Simulation summary

Calculations on La6IrGa2 (P-62m) with r2SCAN meta-GGA yield a magnetic moment of 0.00 μB/formula unit. With r2SCAN meta-GGA, we obtain for U₄Re₇Si₆ (uranium rhenium silicide) (Im3̄m) a total spin moment of 2.36 μB per formula unit. Calculations on D8m pentamolybdenum trisilicide with r2SCAN meta-GGA yield a magnetic moment per formula unit of 0.00 μB. With r2SCAN meta-GGA, we obtain for Li₄CaF₆ (lithium calcium fluoride) (P4/mmm) a magnetic moment of 0.00 μB/formula unit. With r2SCAN meta-GGA, we obtain for RbMg₆(BF₄)F₁₂ (P1̄) a magnetic moment of 0.00 μB per formula unit. With r2SCAN meta-GGA, we obtain for the Zr-Ru-Rh-Al compound ZrRuRhAl (P4/nmm) a net moment m per formula unit of 0.00 μB. Calculations on LaGdO₃ (lanthanum gadolinium oxide) (P3̄m1) with r2SCAN meta-GGA yield a net moment m per formula unit of 0.00 μB. Calculations on KGaTe₂ (potassium gallium telluride) (I4/mcm) with r2SCAN+rVV10 yield a magnetic moment of 0.00 μB per formula unit. With r2SCAN meta-GGA, we obtain for LiNi₄O₅ (lithium nickel oxide) (C2/m) (remark: the magnetic order is undecided) a net moment per formula unit of 1.0 μB. Calculations on CuGa₅O₈ (copper gallium oxide) (F4̄3m) with r2SCAN meta-GGA yield a magnetic moment of 0.12 μB per formula unit. Calculations on VSb₂ (vanadium diantimonide) (Fddd) with r2SCAN meta-GGA yield a magnetic moment of 0.00 μB per formula unit. Calculations on Ba₂Mn₂CuO₅ (barium manganese copper oxide) (Cmmm) with PBE+U yield a magnetic moment per formula unit of 0.00 μB. With r2SCAN+rVV10, we obtain for Rb₂PbO₃ (rubidium lead oxide) (Cmc2₁) a total magnetic moment of 0.00 μB/formula unit. Calculations on the Nb-Ga compound Nb₃Ga (P4₂/n) with r2SCAN+rVV10 yield a total spin moment per formula unit of 0.00 μB. With r2SCAN meta-GGA, we obtain for Nb₂AuC (niobium gold carbide) (P6₃/mmc) a magnetic moment per formula unit of 0.00 μB. With r2SCAN meta-GGA, we obtain for Sr₂Cu(PO₄)₂ (C2/m) a total magnetic moment of 0.00 μB per formula unit. Calculations on Ti₂TaN₃ (titanium tantalum nitride) (C2/m) with r2SCAN meta-GGA yield a total magnetic moment of 0.00 μB/formula unit. With DFT-LDA, we obtain for ZnMnSn (P4/nmm) (remark: not the ground state) a total spin moment per formula unit of 2.45 μB. Calculations on the Ti-Ta-Nb compound Ti₂TaNb (Immm) with r2SCAN+rVV10 yield a total spin moment per formula unit of 2.09 μB. Calculations on WTiS₂Te₂ (P6̄m2) with DFT-LDA yield a total magnetic moment of 0.00 μB per formula unit. With DFT (PBE), we obtain for the Ti-Rh-Co-Al compound Ti₂Rh₅Co₂Al₅ (P4mm) a magnetic moment of 0.38 μB per formula unit. Calculations on NaAgCu₂O₄ (sodium silver copper oxide) (C2/m) with r2SCAN+rVV10 yield a net magnetic moment of 0.00 μB per formula unit. With r2SCAN meta-GGA, we obtain for the Mn-Ta-Al compound Mn₂TaAl (P4/mmm) a net moment of 4.15 μB/formula unit. Calculations on Ba2La3NpN6 (C2/m) with r2SCAN meta-GGA yield a magnetic moment per formula unit of 1.59 μB.